Simulation summary

Compound, Space group, System, Method, Remark, Result
monoclinic LiRbSO4, #14, hole carriers, r2SCAN + SOC, "The holes are so heavy that they may hop rather than move in bands, which the calculation assumes", max. power factor/τ (T = 300 K) 4.7 ×10¹⁰ W/(m K² s); max. power factor/τ (T = 900 K) 4.4 ×10¹⁰ W/(m K² s)
GdScO3, R-3, -, r2SCAN shifted to the HSE06 gap, -, photon energy at which the direct absorption coefficient reaches 1 μm⁻¹ 6.16 eV; calculated onset–gap separation (E_onset − E_gap) 0.17 eV; photon energy at which the direct absorption coefficient reaches 10 μm⁻¹ 6.27 eV; 589 nm absorption coefficient due to k-conserving transitions 0.00 per μm; ideal solar cell efficiency for a 0.5 μm thick absorber with direct absorption only 0.0 %
tetragonal Pd-Zn-Bi compound Pd5ZnBi, #123, biaxially strained by +2% in the (001) plane, r²SCAN, -, "average in-plane normal stress (+ tensile, − compressive) 1.589 GPa"
Li4Al3Ge3O12Br, P-43n, -, r²SCAN, -, Al quadrupolar coupling magnitude 0.255 MHz; highest Al NQR frequency 0.077 MHz; Ge-site V_zz 0.67 ×10²¹ V/m²; germanium electric field gradient (EFG) asymmetry parameter 0.00; Ge quadrupolar coupling magnitude 3.18 MHz; highest Ge NQR frequency 0.530 MHz
MoCo, P4/mmm, +2% biaxial strain in the (001) plane, LDA, without LO-TO splitting, highest optical phonon frequency at Γ 232 cm-1
Ra3RuO6, C2/m, -, r²SCAN, -, calculated E_g 0.0 eV
monoclinic Ca15NiIr4O24 (calcium nickel iridium oxide), #5, 193Ir Mössbauer spectroscopy, r²SCAN, -, average isomer shift relative to Ir metal -0.74 mm/s
C40 NbGe2, -, -, G₀W₀@r2SCAN, -, G0W0 electron lifetime at 2 eV 11.3 fs; electron inelastic mean free path λ at 2 eV in the G0W0 approximation 3.7 nm; electron inelastic mean free path λ at 5 eV in the G0W0 approximation 1.1 nm; G0W0 quasiparticle lifetime of holes 2 eV below the Fermi level 11.8 fs; hole IMFP at 2 eV (G0W0) 2.8 nm